compound, space group, theory, remark, result
Gd2Mg3Tl3, No. 65, DFT-LDA, -, total moment μ_tot 0.00 μB per formula unit
Mn2TiO6, No. 136, r2SCAN meta-GGA, -, total spin moment 0.00 μB per formula unit
Ti4ON3, No. 221, r2SCAN meta-GGA, -, net moment 0.00 μB/formula unit
CuSO4·5H2O, P-1, HSEsol, -, magnetic moment 1.00 μB per formula unit
Sr3RuO5, No. 127, r2SCAN meta-GGA, the magnetic order is undecided, total magnetic moment 2.00 μB per formula unit
Bi2Sb2Se3, No. 166, optB86b-vdW, -, magnetic moment 0.00 μB per formula unit
Ag2BeSnS4, No. 82, r2SCAN+rVV10, -, magnetic moment 0.00 μB per formula unit
CaMgV2P4, No. 123, WC, another spin order may be lower, total magnetic moment 1.81 μB/formula unit
HgPdSeO6, No. 163, r2SCAN+rVV10, -, magnetic moment per formula unit 0.00 μB
magnesium dioxide (MgO2), No. 58, r2SCAN+rVV10, -, magnetic moment 0.00 μB/formula unit
Sc4Zr2Ti3Al19, No. 47, r2SCAN meta-GGA, the magnetic order is undecided, magnetic moment 0.8 μB per formula unit
Ti2VC3, C2/m, r2SCAN meta-GGA, -, net moment 0.00 μB/formula unit
B20 MnSi, P213, optB88-vdW, -, magnetic moment 0.97 μB/formula unit
BaRuSn, No. 129, r2SCAN+rVV10, -, magnetic moment 0.00 μB per formula unit
MnHg3, No. 123, DFT (PBE), -, total moment μ_tot 0.00 μB per formula unit
Bi2Ti4O11, C2/c, r2SCAN+U, -, total moment μ_tot 0.00 μB per formula unit
Co3Rh2Pd4, No. 8, r2SCAN meta-GGA, -, total magnetic moment 10.10 μB/formula unit
YReNi4, No. 216, r2SCAN meta-GGA, another spin order may be lower, total spin moment per formula unit 4.05 μB
Sc3Se4, R3m, vdW-DF-cx, -, total magnetic moment 0.00 μB per formula unit
L21 Mn2CrAl, -, BEEF-vdW, -, net moment 1.02 μB/formula unit
YFeCo3Ni, No. 187, r2SCAN meta-GGA, -, M_tot per f.u. 7.70 μB
CaAg2SiS4, No. 23, r2SCAN+rVV10, -, total magnetic moment 0.00 μB per formula unit
Cd4ZnSe5, I-4, r2SCAN+rVV10, -, net magnetic moment 0.00 μB per formula unit
TaCo2Zn, No. 225, r2SCAN meta-GGA, -, magnetic moment per formula unit 0.00 μB
CoPtCuAl5, No. 99, r2SCAN meta-GGA, another spin order may be lower, total spin moment 0.80 μB per formula unit
HfCoRhGa, No. 216, r2SCAN meta-GGA, -, magnetic moment per formula unit 0.00 μB
CuMgF5, No. 71, r2SCAN meta-GGA, -, total moment μ_tot 0.00 μB per formula unit
LuSCl, Pmmn, r2SCAN+rVV10, -, magnetic moment 0.00 μB per formula unit
Cr3Mn3In2, No. 123, r2SCAN meta-GGA, -, net magnetic moment 0.29 μB/formula unit
FeNi5, P2/m, DFT (PBEsol), another spin order may be lower, total spin moment 5.73 μB per formula unit
La6CuZn, No. 123, r2SCAN meta-GGA, -, total moment μ_tot 0.02 μB per formula unit
K2Ag2GeSe4, C2/c, r2SCAN meta-GGA, -, net magnetic moment 0.00 μB/formula unit